Computed values

When SnVTe4 (tin vanadium telluride) (P-6m2, #187) is calculated with optB86b-vdW, the volume of the conventional unit cell is 168.7 Å³ and the number of formula units Z is 1.
We ran MACE-MPA-0 (machine-learned potential) on Ti6GeSb (Pm-3, #200) and found that its unit cell volume is 132.6 Å³, its number of formula units Z is 1 and its volume per atom is 16.58 Å³.
When TiTaN3 (titanium tantalum nitride) (Ibca, #73) is calculated with r²SCANh, the unit cell volume is 880.0 Å³, the number of formula units Z is 16 and the volume per atom is 11.00 Å³.
When the Sr-Ca-Mg compound SrCaMg (P-1, #2) is calculated with r²SCAN, the cell volume (Z = 2) is 244.7 Å³.
When GeSi5C6 (P3m1, #156) is calculated with GFN1-xTB (tight binding), the cell volume V (Z = 1) is 137.4 Å³.
When BiSbTe3 (C2/m, #12) is calculated with PBE+D3, the cell volume is 683.8 Å³ and the number of atoms in the cell is 20.
We ran PET-OMat-S (machine-learned potential) on the Ru-Co-Au compound Ru4CoAu4 (I4/mmm, #139) and found that its cell volume is 277.4 Å³ and its number of formula units Z is 2.
When Zn2SeTe (R3m, #160) is calculated with Stillinger-Weber (force field), the volume of the unit cell (hexagonal axes) is 307.7 Å³ and the number of atoms in the cell is 12.